DFT results

We ran r2SCAN+U, harmonic on Ba2SrMoO6 (P21/c, No. 14) (element: Sr) and found that its root-mean-square displacement of Sr along one axis at 298 K by r2SCAN+U is 0.079 Å.

When Y3Ni2PdAl3 (P-62m, No. 189) is calculated with r2SCAN, the mean Bader basin volume (Y) is 15.6 Å³, the mean Bader basin volume (Ni) is 23.3 Å³, the mean Bader basin volume (Pd) is 30.1 Å³ and the mean Bader basin volume (Al) is 15.0 Å³.

When Ti4V2In5 (P2/m) is calculated with r2SCAN, the net moment is 0.00 μB/atom.

When Ba4SiI4 (C2/m, No. 12) is calculated with r2SCAN+rVV10, the nearest neighbours (Ba–Si) is 3.20 Å and the nearest neighbours (Ba–I) is 3.50 Å.

When zirconium at the scandium position (Zr(Sc)) in Sc3GaO6 (R-3, No. 148) (in the growth environment that most promotes this defect) is calculated with r2SCAN with HSE06 band edges (remark: further charges may be stable), the formation energy with Fermi level at valence band top (charge +1) is -3.38 eV and the formation energy with Fermi level at valence band top (charge 0) is 2.04 eV.

We ran r2SCAN on Sc4GaSbO (Cmcm, No. 63) and found that its net spin moment (with spin-orbit coupling) is 1.53 μB per formula unit.

We ran r2SCAN on HfS2 (Fd-3m, No. 227) and found that its rms displacement along one axis at 0 K (Hf) is 0.035 Å and its rms displacement along one axis at 0 K (S) is 0.049 Å.

When Sc4IrPt3 (Pmmm, No. 47) is calculated with r2SCAN, the daylight through a 10 nm film is 52 %, the width of hyperbolic range is 0.00 eV and the mean interband ε2 from 800 to 2500 nm is 19.

When Ca6SeTe5 (C2/m, No. 12) is calculated with AM05, the calculated band gap is 1.53 eV.

We ran r2SCAN on Pt3Zn2Al (Cmmm) and found that its plasma frequency is 7.18 eV, its rms Fermi velocity is 12.1 ×10⁵ m/s, its resistivity times mean free path is 12.0 ×10⁻¹⁶ Ω m², its lowest plasma frequency is 5.85 eV, its highest plasma frequency is 9.06 eV and its resistivity times mean free path along best axis is 7.64 ×10⁻¹⁶ Ω m².

When KSrPmBr6 (P-31c) is calculated with r2SCAN+rVV10, the volume is 37.8 Å³/atom.

We ran r2SCAN on Co2PdSe4 (C2/m, No. 12) and found that its states at the Fermi level is 0.51 per eV per atom.

When a sheet of CrSeI (Pmmn) (1 layer) is calculated with r2SCAN+rVV10, the surface electron affinity is 5.33 eV.

We ran r2SCAN on Ni3Pd3Ge2Si (P-62m, No. 189) and found that its nearest neighbours (Ni–Si) is 2.33 Å, its nearest neighbours (Ni–Ge) is 2.38 Å and its nearest neighbours (Pd–Si) is 2.44 Å.

When Hg2Cd6S7Se (P3m1) (+1% biaxial strain in the (11-20) plane) is calculated with Stillinger-Weber (force field), the energy relative to the unstrained cell is 1.927 meV/atom and the mean in-plane stress, positive in tension is 1.215 GPa.

When MnB4 (Pnnm) is calculated with r2SCAN, the mean Bader basin volume (Mn) is 7.9 Å³ and the mean Bader basin volume (B) is 7.0 Å³.

When CoPtAl2 (P4/mmm) is calculated with r2SCAN, the resistivity times mean free path along worst axis is 14.6 ×10⁻¹⁶ Ω m² and the spin polarisation of current is 40 %.

We ran derived from perturbation theory for the dielectric response (r2SCAN) on La2CuSbS5 (Pnma, No. 62) and found that its largest principal refractive index is 3.36 and its mean Born charge of Sb is 5.55 e.

We ran r2SCAN on W6MoRe2O24F3 (C2/m, No. 12) and found that its least plasma energy over polarisations is 2.23 eV, its ratio of the second-greatest to the greatest of the three principal plasma energies is 0.96, its share of sunlight that a flat surface absorbs is 53 %, its plasmonic quality −ε1/ε2 at 555 nm is 0.00 and its reflectance at 555 nm is 9 %.

When Ca2AgAl7 (P-4m2) is calculated with r2SCAN, the bulk modulus is 64 GPa.

When CaLaCuFeO6 (Pc, No. 7) is calculated with r2SCAN+U, the net moment is 0.20 μB/atom.

We ran r2SCAN+DMFT at 600 K with a fixed double counting on alpha-Fe (double counting: fixed, bands: r2scan, kelvin: 600) and found that its magnetic ions' share of the states at the poorer edge of the gap by DMFT, taken as 0 if there is no gap or a wide band sets it is 0.00 %.

We ran HSE06 + spin-orbit coupling on conduction electrons in KAg2PS4 (I-42m, No. 121) and found that its Seebeck coefficient at 900 K (doping 1e+18 per cm³) is -469 μV/K, its Seebeck coefficient at 900 K (doping 1e+19 per cm³) is -276 μV/K and its Seebeck coefficient at 900 K (doping 1e+20 per cm³) is -116 μV/K.

When C16H18Se2 (P-1) is calculated with r2SCAN+rVV10, the mean electron mass is 1.40 m_e.

We ran r2SCAN+rVV10 on MgPdBi2 (Pm, No. 6) and found that its density is 9.00 g/cm³, its energy above competing phases is 47 meV/atom, its cohesive energy is 3.16 eV/atom and its states at Fermi level is 0.41 per eV per atom.

When VMnAlB2 (Amm2, No. 38) is calculated with r2SCAN + spin-orbit coupling, the orbital moments (spins along a, V) is -0.001 μB.

We ran r2SCAN on a (001)-oriented ScTi4N5 surface (Immm, No. 71) (half a plane of ScN termination above TiN) and found that its work function is 1.98 eV.

We ran r2SCAN on Ir2ZrAl (I4/mmm, No. 139) and found that its volume is 15.8 Å³/atom.

When ordered InSe0.75S0.25 (P63mc, No. 186) is calculated with r2SCAN + spin-orbit coupling (remark: The undoped crystal's own electrons and holes change the coefficient by 10 μV/K or more up to 10¹⁸ per cm³ at 900 K, and the second set's often at heavier doping and lower temperature too. Those values hang on the gap, and on giving electrons and holes the same relaxation time. r2SCAN usually makes a gap too narrow. HSE06 gives these bands a gap of 1.25 eV), the undoped carriers of each sign (600 K) is 2e+15 per cm³ and the undoped carriers of each sign (900 K) is 7.6e+16 per cm³.

We ran MACE-MPA-0 (machine-learned potential) on VNb5Sn2 (P-4m2, No. 115) and found that its lowest optical phonon at the zone centre (negative if imaginary) is 79.21 cm⁻¹.

When Ba3IrO7 (P4/mbm) is calculated with r2SCAN, the plasma frequency is 0.85 eV, the rms Fermi velocity is 1.10 ×10⁵ m/s, the resistivity times mean free path is 82.7 ×10⁻¹⁶ Ω m², the lowest plasma frequency is 0.81 eV, the highest plasma frequency is 0.86 eV and the resistivity times mean free path along best axis is 80.5 ×10⁻¹⁶ Ω m².

When a (010)-oriented MgZn2O3 surface (Imm2, No. 44) (ZnO termination above MgO) is calculated with r2SCAN, the calculated gap at face is 1.87 eV.